Calculated properties

BaSr2In2 (P4/mbm) by DFT-r2SCAN -> states at the Fermi level 0.73 per eV per atom
LaYGa₆ (P6̄m2) by DFT-r2SCAN -> states at the Fermi level 0.29 per eV per atom
HfV4Ru5 (P4/mmm) by DFT-r2SCAN -> states at the Fermi level 0.92 per eV per atom
Ta₂Fe₃Al (P6₃/mmc) by DFT-r2SCAN -> states at the Fermi level 0.53 per eV per atom
vanadium (V) (P6₃/mmc) by DFT-r2SCAN -> states at the Fermi level 0.60 per eV per atom
B33 ZrNi (Cmcm) by DFT-r2SCAN -> states at the Fermi level 0.49 per eV per atom
Ca₂Rh₅Ga₂Si (P4/mbm) by DFT-r2SCAN -> states at the Fermi level 0.26 per eV per atom
Pd₈PtAl₂ (C2/m) by DFT-r2SCAN -> states at the Fermi level 0.58 per eV per atom
ScPtGe (P6₃mc) by DFT-r2SCAN -> states at the Fermi level 0.52 per eV per atom
Ca₅Cu₂Sn₅ (Immm) by DFT-r2SCAN -> states at the Fermi level 0.41 per eV per atom
Sr₂MgZnBi₄ (I4̄m2) by r²SCAN+rVV10 -> states at the Fermi level 0.18 per eV per atom
Ti6MnSb2 (P-62m) by DFT-r2SCAN -> states at the Fermi level 0.70 per eV per atom